DFT results

| compound | symmetry | system | theory | remark | result |
|---|---|---|---|---|---|
| TcTl$_2$Br$_2$Cl$_4$ | I4/mmm | - | r²SCAN+rVV10 | - | first-neighbor distance r(Tc–Cl) 2.35 Å; first-neighbor distance r(Tc–Br) 2.51 Å; first-neighbor distance r(Tl–Br) 3.48 Å |
| Cs4NaSnWO3F9 | P3m1 | - | r²SCAN | - | mean atomic volume 19 Å³ per atom |
| orthorhombic Ni$_3$Ta (001) | - | no spin | r²SCAN+rVV10 | - | workfunction 4.9 eV |
| CeRbS$_2$ | R-3m | +4.5% shear strain between [11-20] and [0001] | GGA-PBEsol | - | magnetic moment 0.2 Bohr magnetons per atom |
| AsTeS$_2$ | P1 | - | an optimally tuned hybrid with spin-orbit coupling | - | calculated E$_{gap}$ 2.6 eV |
| Im-3m W(110) on Pm-3m BaZrO3(100), fit 2 | - | - | r²SCAN+rVV10 | this method failed a lab check: work of separation | work of separation 1.65 J m-2 |
| ZnCoFeTa | F-43m | - | r²SCAN + SOC | - | magnetocrystalline anisotropy constant 1.67 MJ/m³; magneto-crystalline anisotropy energy E$_{MCA}$ 0.27 meV per magnetic atom |
| geikielite (TiMgO$_3$) | - | $\mathrm{Mg_{Ti}}$ | HSE | - | (-/2-) defect level above the top of the valence band 1.43 eV; (-/2-) defect level below the bottom of the conduction band 3.88 eV |
| Ga$_2$O$_3$ | - | Cu diffusing interstitially, β-phase, q = +2, unpaired electrons: 1 | HSE | this method missed its lab check | ΔE$_m$ ([0 1 0] direction) 0.29 eV |
| Cr$_5$ZnSe$_8$ (311) | F-43m | - | r²SCAN | - | surface energy σ 0.7 J m-2 |
| Co4Si | I4/m | -1.5% uniaxial strain along [001], other dimensions held | HSE | - | calculated E$_{gap}$ 0.0 eV |
| VTiF$_6$ | R-3 | - | r²SCAN+U shifted to the HSE06 gap | - | calculated absorption onset relative to the band gap 0.01 eV; lowest photon energy with direct absorption coefficient α$_{dir}$ ≥ 10 μm⁻¹ 1.41 eV |